DFT results

Compound  Space group  System  Functional  Workfunction [eV]
Ti2Co6B  Fm-3m  (111) surface, ending in TiCo3 over B  DFT (r2SCAN)  5.22
GdCd2  P6/mmm  (11-20) surface, 7.4 Å film  hybrid DFT (HSE06)  3.98
Ag2 Se3 Te1(100) surface  Cc, #9  terminated by Ag2Te0.5Se2.5 (out of Ag2 Se3 Te1) over Ag2 Se3 Te1  r2SCAN+rVV10  5.19
Ga6 Li1 Ti1(100) surface  P4/mmm, #123  -  DFT (r2SCAN)  4.09
Al16 Ru7 Ti6(111) surface  Fm$\bar{3}$m, #225  terminated by 3 Ti over 3 Al  DFT (r2SCAN)  3.90
N3 Sc4(01$\bar{1}$5) surface  R$\bar{3}$m, #166  -  DFT (r2SCAN)  2.88
Ga1 Hf1 Sc2(110) surface  P4/mmm, #123  9.0 Å film  HSE12s  3.67
Ni1 P2 Th2(10$\bar{1}$0) surface  P6$_{3}$/mmc, #194  no spin  DFT (r2SCAN)  3.49